Computed values

Crystal  Symmetry  System  Method  Remark  Result
wurtzite GaN  P63mc  C on N's site next to Li on Ga's site  r²SCAN  C_N–Li_Ga(+3) can rearrange into a lower defect; C_N–Li_Ga can rearrange into a lower defect  metastable charge-state transition level (+4/+3) referenced to the VBM -0.53 eV; metastable charge-state transition level (+3/+2) referenced to the VBM 1.00 eV
baddeleyite (ZrO$_2$)  -  vacancy–germanium defect pair (V$_\text{O}$–Ge$_\text{Zr}$)  HSE06  -  metastable charge-state transition level (+2/+1) referenced to the VBM 3.52 eV; metastable charge-state transition level (+2/+1) under the CBM 1.69 eV; metastable charge-state transition level (+1/0) referenced to the VBM 2.59 eV; metastable charge-state transition level (+1/0) under the CBM 2.62 eV
monoclinic HfO2  P21/c  Al on Hf's site next to Ca on Hf's site  r²SCAN  the host may rearrange around Al_Hf–Ca_Hf(-1)  metastable charge-state transition level (-1/-2) referenced to the VBM 1.00 eV
wurtzite AlN  P63mc  Ca on Al's site next to Li on Al's site  HSE06  -  metastable charge-state transition level (0/-1) referenced to the VBM 1.69 eV; metastable charge-state transition level (0/-1) under the CBM 3.91 eV; metastable charge-state transition level (-1/-2) referenced to the VBM 1.63 eV; metastable charge-state transition level (-1/-2) under the CBM 3.96 eV